Calculated properties

| crystal | space group | case | functional | result |
|---|---|---|---|---|
| ZrCrNb2C4 | C2/m | - | MACE-MPA-0 (machine-learned potential) | Hill shear modulus 150.8 GPa; isotropic Young's modulus in the Voigt–Reuss–Hill (VRH) scheme 380.1 GPa; Poisson's ratio from the Hill-averaged bulk and shear moduli 0.261; longitudinal sound velocity v$_l$ (polycrystalline) 8.154 km s⁻¹; shear sound speed (polycrystalline) 4.639 km s⁻¹; Debye temperature from elastic wave velocities 686.8 K |
| ZrPt$_7$ | I4/mmm | - | MACE-MPA-0 (machine-learned potential) | Hill shear modulus 76.20 GPa; isotropic Young's modulus in the Voigt–Reuss–Hill (VRH) scheme 205.8 GPa; elastic stiffness c11 305.6 GPa; elastic stiffness c12 201.2 GPa; elastic stiffness c13 187.9 GPa; elastic stiffness c33 301.4 GPa |
| Y2S2Se | Immm | on the lattice of Bi2S2Se | DFT-r2SCAN | Hill shear modulus 25.84 GPa; isotropic Young's modulus in the Voigt–Reuss–Hill (VRH) scheme 63.15 GPa; Poisson's ratio from the Hill-averaged bulk and shear moduli 0.222; longitudinal sound velocity v$_l$ (polycrystalline) 4.520 km s⁻¹; shear sound speed (polycrystalline) 2.702 km s⁻¹; Debye temperature from elastic wave velocities 286.1 K |
| NiAu$_2$InBi | P3m1 | - | MACE-MPA-0 (machine-learned potential) | Hill shear modulus 5.11 GPa; isotropic Young's modulus in the Voigt–Reuss–Hill (VRH) scheme 14.90 GPa; elastic stiffness c11 74.89 GPa; elastic stiffness c12 66.35 GPa; elastic stiffness c13 44.46 GPa; elastic stiffness c33 72.99 GPa |